Calculated properties

Ru₂TiHf₃ in P4/mmm
functional: r2SCAN
E above hull: 31 meV atom⁻¹
atomization energy per atom: 6.61 eV/atom
density of states at the Fermi energy: 0.68 per eV per atom
unenhanced Sommerfeld coefficient γ: 9.54 mJ/(mol K²)
ρ: 12.16 g/cc
formation energy with SOC: -0.559 eV/atom